Calculated properties

HSE06 hybrid DFT predicts that MgHfO3 (Cmcm) has a calculated band-gap energy of 4.6 eV.
DFT-LDA gives Tl3ClBr2 (P-3m1) a calculated band-gap energy of 1.7 eV.
r2SCAN+rVV10 gives α-InCl (P213) a calculated band-gap energy of 2.2 eV.
r2SCAN meta-GGA predicts that Zr3Ta5N6 (C2/m) has a calculated band-gap energy of 0.0 eV.
HSE06 hybrid DFT predicts that GeAsP (P1) has a calculated band-gap energy of 0.7 eV.
HSE06 hybrid DFT predicts that sodium strontium protactinium sulfide (Na2SrPaS4) (I-4m2) has a calculated band-gap energy of 2.1 eV.
HSE06+D3 predicts that Ba3MgSb2O9 (P63/mmc) has a calculated band-gap energy of 5.2 eV.
HSE06 hybrid DFT predicts that cesium copper ruthenium oxide (CsCuRu2O8) (R-3) has a calculated band-gap energy of 0.4 eV.